Calculations on C14H13IN2O3 (P-1) with r2SCAN+rVV10 yield a field gradient Vzz (I) of 117 ×10²¹ V/m², a field gradient's asymmetry (I) of 0.15, a quadrupole coupling size (I) of 1950 MHz and a highest NQR line (I) of 582 MHz.
With r2SCAN, we obtain for La₃RhGa₃Si₂ (P6̄2m) a field gradient Vzz (La) of -4.68 ×10²¹ V/m², a field gradient's asymmetry (La) of 0.82, a quadrupole coupling size (La) of 23.3 MHz, a highest NQR line (La) of 4.63 MHz, a field gradient Vzz (Rh) of 2.64 ×10²¹ V/m² and a field gradient's asymmetry (Rh) of 0.00.
With r2SCAN, we obtain for Ba₂AgO₂Cl₂ (I4/mmm) a field gradient Vzz (O) of 14.4 ×10²¹ V/m², a field gradient's asymmetry (O) of 0.10, a quadrupole coupling size (O) of 8.90 MHz, a highest NQR line (O) of 2.66 MHz, a field gradient Vzz (Cl) of 0.27 ×10²¹ V/m² and a field gradient's asymmetry (Cl) of 0.00.
With r2SCAN+rVV10, we obtain for Ca₃Sc₂Bi₄ (C2/m) a field gradient Vzz (Sc) of -0.93 ×10²¹ V/m², a field gradient's asymmetry (Sc) of 0.15, a quadrupole coupling size (Sc) of 4.96 MHz and a highest NQR line (Sc) of 1.06 MHz.
Calculations on FeNi₂Zn (Cmmm) with r2SCAN yield a field gradient Vzz (Fe) of 0.30 ×10²¹ V/m², a field gradient's asymmetry (Fe) of 0.01, a field gradient Vzz (Ni) of -3.28 ×10²¹ V/m², a field gradient's asymmetry (Ni) of 0.59, a quadrupole coupling size (Ni) of 12.9 MHz and a highest NQR line (Ni) of 6.79 MHz.
With r2SCAN, we obtain for Y4Ag3Al (P4/mmm) a field gradient Vzz (Al) of -1.13 ×10²¹ V/m², a field gradient's asymmetry (Al) of 0.00, a quadrupole coupling size (Al) of 4.00 MHz and a highest NQR line (Al) of 1.20 MHz.
Calculations on RhCuZnGa (Pmmm) with r2SCAN yield a field gradient Vzz (Zn) of 3.61 ×10²¹ V/m², a field gradient's asymmetry (Zn) of 0.40, a quadrupole coupling size (Zn) of 10.6 MHz, a highest NQR line (Zn) of 3.10 MHz, a field gradient Vzz (Ga) of 4.56 ×10²¹ V/m² and a field gradient's asymmetry (Ga) of 0.39.
With r2SCAN, we obtain for Sc2Cu4Zn5 (Fmmm) a field gradient Vzz (Sc) of 4.23 ×10²¹ V/m², a field gradient's asymmetry (Sc) of 0.02, a quadrupole coupling size (Sc) of 22.5 MHz, a highest NQR line (Sc) of 4.82 MHz, a field gradient Vzz (Cu) of -1.67 ×10²¹ V/m² and a field gradient's asymmetry (Cu) of 0.02.